## C15H13Cl2N3O5 [Cc, monoclinic]
r²SCAN+rVV10 shifted to the HSE06 gap results
onset of direct absorption at 1 per μm: 3.63 eV
calculated onset above band gap: 0.01 eV
onset of direct absorption at 10 per μm: 5.06 eV
direct absorption at 589 nm: 0.00 per μm
efficiency of an ideal solar cell 0.5 μm thick by direct absorption: 0.5 %

## Na2AgAcCl6 [R3, rhombohedral]
r²SCAN+rVV10 shifted to the HSE06 gap results
onset of direct absorption at 1 per μm: 5.75 eV
calculated onset above band gap: 0.60 eV
onset of direct absorption at 10 per μm: 6.27 eV
direct absorption at 589 nm: 0.00 per μm
efficiency of an ideal solar cell 0.5 μm thick by direct absorption: 0.0 %

## LiScMo2O8 [P-3m1, trigonal]
r²SCAN shifted to the HSE06 gap results
onset of direct absorption at 1 per μm: 5.35 eV
calculated onset above band gap: 0.14 eV
onset of direct absorption at 10 per μm: 5.44 eV
direct absorption at 589 nm: 0.00 per μm
efficiency of an ideal solar cell 0.5 μm thick by direct absorption: 0.0 %

## GdTm(PO4)2 [I-4m2, tetragonal]
r²SCAN shifted to the HSE06 gap results
remark: 4f levels left out
onset of direct absorption at 1 per μm: 7.97 eV
calculated onset above band gap: 0.10 eV
onset of direct absorption at 10 per μm: 9.44 eV
direct absorption at 589 nm: 0.00 per μm
efficiency of an ideal solar cell 0.5 μm thick by direct absorption: 0.0 %

## ZnBeSe2 [Pmc21]
r²SCAN shifted to the HSE06 gap results
onset of direct absorption at 1 per μm: 3.63 eV
calculated onset above band gap: 0.16 eV
onset of direct absorption at 10 per μm: 4.45 eV
direct absorption at 589 nm: 0.00 per μm
efficiency of an ideal solar cell 0.5 μm thick by direct absorption: 0.9 %

## K2TiO3 [Cmcm, orthorhombic]
r²SCAN shifted to the HSE06 gap results
onset of direct absorption at 1 per μm: 5.23 eV
calculated onset above band gap: 0.03 eV
onset of direct absorption at 10 per μm: 5.46 eV
direct absorption at 589 nm: 0.00 per μm
efficiency of an ideal solar cell 0.5 μm thick by direct absorption: 0.0 %

## C6H3N3O2S [P21/c]
r²SCAN+rVV10 shifted to the HSE06 gap results
onset of direct absorption at 1 per μm: 3.04 eV
calculated onset above band gap: 0.01 eV
onset of direct absorption at 10 per μm: 3.06 eV
direct absorption at 589 nm: 0.00 per μm
efficiency of an ideal solar cell 0.5 μm thick by direct absorption: 4.1 %

## K2NaCeCl6 [P21/c, monoclinic]
r²SCAN+U shifted to the HSE06 gap results
onset of direct absorption at 1 per μm: 6.33 eV
calculated onset above band gap: 1.47 eV
onset of direct absorption at 10 per μm: 7.97 eV
direct absorption at 589 nm: 0.00 per μm
efficiency of an ideal solar cell 0.5 μm thick by direct absorption: 0.0 %

## RbPbLaBr6 [P-31c, trigonal]
r²SCAN+rVV10 shifted to the HSE06 gap results
onset of direct absorption at 1 per μm: 5.12 eV
calculated onset above band gap: 0.02 eV
onset of direct absorption at 10 per μm: 5.65 eV
direct absorption at 589 nm: 0.00 per μm
efficiency of an ideal solar cell 0.5 μm thick by direct absorption: 0.0 %

## LiMnFeF6 [P321, trigonal]
r²SCAN+U shifted to the HSE06 gap results
onset of direct absorption at 1 per μm: 3.08 eV
calculated onset above band gap: 0.08 eV
onset of direct absorption at 10 per μm: 3.20 eV
direct absorption at 589 nm: 0.00 per μm
efficiency of an ideal solar cell 0.5 μm thick by direct absorption: 3.1 %

## LuSCl [Pmmn, orthorhombic]
r²SCAN+rVV10 shifted to the HSE06 gap results
onset of direct absorption at 1 per μm: 4.62 eV
calculated onset above band gap: 0.76 eV
onset of direct absorption at 10 per μm: 4.68 eV
direct absorption at 589 nm: 0.00 per μm
efficiency of an ideal solar cell 0.5 μm thick by direct absorption: 0.0 %

## VOF2 [Cc, monoclinic]
r²SCAN+U shifted to the HSE06 gap results
onset of direct absorption at 1 per μm: 4.55 eV
calculated onset above band gap: 0.88 eV
onset of direct absorption at 10 per μm: 5.70 eV
direct absorption at 589 nm: 0.00 per μm
efficiency of an ideal solar cell 0.5 μm thick by direct absorption: 0.2 %

## Pb3O2(SO3) [Cmc21, orthorhombic]
r²SCAN+rVV10 shifted to the HSE06 gap results
onset of direct absorption at 1 per μm: 3.74 eV
calculated onset above band gap: 0.05 eV
onset of direct absorption at 10 per μm: 4.16 eV
direct absorption at 589 nm: 0.00 per μm
efficiency of an ideal solar cell 0.5 μm thick by direct absorption: 0.4 %

## K2Hg3Br8 [C2/m]
r²SCAN+rVV10 shifted to the HSE06 gap results
onset of direct absorption at 1 per μm: 3.69 eV
calculated onset above band gap: 0.32 eV
onset of direct absorption at 10 per μm: 4.00 eV
direct absorption at 589 nm: 0.00 per μm
efficiency of an ideal solar cell 0.5 μm thick by direct absorption: 0.5 %

## Li7H5O [Cmcm, orthorhombic]
r²SCAN shifted to the HSE06 gap results
onset of direct absorption at 1 per μm: 4.94 eV
calculated onset above band gap: 0.26 eV
onset of direct absorption at 10 per μm: 5.03 eV
direct absorption at 589 nm: 0.00 per μm
efficiency of an ideal solar cell 0.5 μm thick by direct absorption: 0.0 %

## Cs2EuF5 [C2/m, monoclinic]
r²SCAN shifted to the HSE06 gap results
onset of direct absorption at 1 per μm: 5.13 eV
calculated onset above band gap: 0.00 eV
onset of direct absorption at 10 per μm: 7.87 eV
direct absorption at 589 nm: 0.00 per μm
efficiency of an ideal solar cell 0.5 μm thick by direct absorption: 0.0 %